{"formula": "rhombohedral Y3Cu7Zn2", "sg": "R-3m", "xc": "DFT (r2SCAN)", "Bader volume averaged over Y sites [Å3]": 15.7, "Bader volume averaged over Cu sites [Å3]": 16.4, "Bader volume averaged over Zn sites [Å3]": 15.0}
{"formula": "monoclinic C7H6AgF3N4O3S", "sg": "P21", "xc": "r2SCAN+rVV10", "m*_DOS (electrons) [m₀]": 4.3, "conduction band effective density of states Nc at 300 K [per cm³]": 2.3e+20, "energy separation to the next conduction band [eV]": 0.00, "mh* [m₀]": 4.1, "effective hole mass for density of states calculations [m₀]": 6.9, "valence-band effective DOS at 300 K [per cm³]": 4.5e+20}
{"formula": "orthorhombic W2B3", "sg": "Imm2", "xc": "DFT (r2SCAN)", "Re(ε) at 633 nm": -0.26, "imaginary part of the dielectric constant at a wavelength of 633 nm": 23}
{"formula": "rhombohedral CsLiS", "sg": "R-3m", "xc": "DFT (PBEsol)", "modulus of rigidity (Hill average) [GPa]": 3.94, "VRH-averaged elastic modulus E [GPa]": 9.64, "C11 [GPa]": 21.98, "C12 [GPa]": 4.77, "C13 [GPa]": 2.25}
{"formula": "orthorhombic Cu2O3", "sg": "Fdd2", "xc": "DFT (r2SCAN)", "dimensionless Fröhlich coupling strength for electrons": 0.096, "polaron binding energy for electrons [meV]": 5.9, "polaron mass for electrons [m₀]": 1.2, "mean polar LO phonon energy [meV]": 61}
{"formula": "cubic Ba2ScSbO6", "sg": "Fm-3m", "case": "Si substitutional on Sb, at the chemical potential limit most favorable to the defect", "xc": "r2SCAN with HSE06 band edges", "remark": "further charges may be stable", "charge-state 0 formation energy (EF at the VB maximum) [eV]": 2.96, "charge-state -1 formation energy (EF at the VB maximum) [eV]": 4.29}
{"formula": "MnNiPtIn", "sg": "F-43m", "xc": "r2SCAN+SOC", "μ₀M_spin [T]": 0.89}
{"formula": "Cd5OS4", "sg": "P21", "case": "(30-4) surface", "xc": "r2SCAN+rVV10", "surface energy σ [J/m^2]": 0.60}
{"formula": "orthorhombic ThCoGe2", "sg": "Cmcm", "xc": "DFT (r2SCAN)", "mass per unit volume [g cm⁻³]": 9.81, "energy relative to the most stable decomposition products [meV/atom]": -10, "cohesive energy (E_coh) [eV/atom]": 5.23, "DOS(EF) [per eV per atom]": 0.53}
{"formula": "tetragonal Sc4ZrNi5", "sg": "P4/mmm", "xc": "DFT (r2SCAN)", "mean imaginary part of the interband dielectric function from 800 to 2500 nm": 15}
{"formula": "monoclinic Li4NiGeO6", "sg": "C2", "xc": "r2SCAN+U", "effective mass of electrons at an angle of 12° to [101] [m₀]": 1.9, "electron effective mass along b [m₀]": 4.2, "effective mass of electrons at an angle of 14° to [10−1] [m₀]": 9.7}
{"formula": "orthorhombic PdAu6Sn", "sg": "Amm2", "xc": "DFT (r2SCAN)", "volume-specific absorption cross-section σ_abs/V of a small sphere in H₂O (400–700 nm) [μm²/μm³]": 21, "volume-specific absorption cross-section σ_abs/V of a small sphere in H₂O (700–1350 nm) [μm²/μm³]": 3.5}
{"formula": "orthorhombic KCoUSe3", "sg": "Cmcm", "xc": "hybrid DFT (HSE06)", "calculated Eg (direct) [eV]": 1.72}
{"formula": "Mg4Zn4Se7Te", "sg": "P3m1", "xc": "PET-OMat-S (machine-learned potential)", "volume per atom [Å^3/atom]": 26.1}
{"formula": "Cs2FeSe2O6", "sg": "R-3m", "xc": "OFR2", "total magnetic moment per atom [μB per atom]": 0.36}
{"formula": "Ca3InNSb2", "sg": "Immm", "case": "Te substituting for Sb, 1 in 10", "xc": "DFT (PBEsol)", "substitution energy E_sub [eV]": -1.21}